DFT results

r²SCAN run on Mg₂ZnSe₂S in Cmc2₁, no. 36 (remark: signs depend on the cell's orientation) finished: electronic contribution to the Pockels coefficient r42 = -0.42 pm/V, electronic contribution to the Pockels coefficient r23 = -0.43 pm/V, electronic contribution to the Pockels coefficient r13 = -0.40 pm/V, electronic contribution to the Pockels coefficient r51 = -0.39 pm/V, electronic contribution to the Pockels coefficient r33 = 0.79 pm/V
r2SCAN and r2SCAN+rVV10 run on chalcopyrite silver selenogallate (remark: signs depend on the cell's orientation) finished: electronic contribution to the Pockels coefficient r41 = -2.94 pm/V, electronic contribution to the Pockels coefficient r63 = -2.88 pm/V
r²SCAN run on Ca2LaSbO6 in Pc (remark: signs depend on the cell's orientation) finished: electronic contribution to the Pockels coefficient r23 = -0.49 pm/V, electronic contribution to the Pockels coefficient r51 = 0.49 pm/V, electronic contribution to the Pockels coefficient r42 = -0.50 pm/V, electronic contribution to the Pockels coefficient r13 = 0.47 pm/V, electronic contribution to the Pockels coefficient r11 = -0.20 pm/V, electronic contribution to the Pockels coefficient r31 = 0.20 pm/V
r²SCAN run on chalcopyrite GaAlAs₂ in I4̄2d, no. 122 (remark: signs depend on the cell's orientation) finished: electronic contribution to the Pockels coefficient r63 = -2.32 pm/V, electronic contribution to the Pockels coefficient r41 = -2.32 pm/V
r2SCAN and r2SCAN+rVV10 run on Cu₂Al₂Te₃Se in C2, no. 5 (remark: signs depend on the cell's orientation) finished: electronic contribution to the Pockels coefficient r43 = -1.14 pm/V, electronic contribution to the Pockels coefficient r32 = -1.15 pm/V, electronic contribution to the Pockels coefficient r63 = -1.06 pm/V, electronic contribution to the Pockels coefficient r52 = -1.05 pm/V, electronic contribution to the Pockels coefficient r41 = -1.06 pm/V, electronic contribution to the Pockels coefficient r12 = 0.70 pm/V
r²SCAN run on BaSr₂MoN₄ in Pmn2₁, no. 31 (remark: signs depend on the cell's orientation) finished: electronic contribution to the Pockels coefficient r33 = 2.20 pm/V, electronic contribution to the Pockels coefficient r23 = -1.51 pm/V, electronic contribution to the Pockels coefficient r13 = -1.30 pm/V, electronic contribution to the Pockels coefficient r51 = -1.32 pm/V, electronic contribution to the Pockels coefficient r42 = -1.47 pm/V
r2SCAN and r2SCAN+rVV10 run on calcium amidoborane in C2, no. 5 (remark: signs depend on the cell's orientation) finished: electronic contribution to the Pockels coefficient r22 = -0.19 pm/V, electronic contribution to the Pockels coefficient r61 = -0.04 pm/V, electronic contribution to the Pockels coefficient r12 = -0.04 pm/V, electronic contribution to the Pockels coefficient r63 = 0.11 pm/V, electronic contribution to the Pockels coefficient r41 = 0.12 pm/V, electronic contribution to the Pockels coefficient r43 = 0.18 pm/V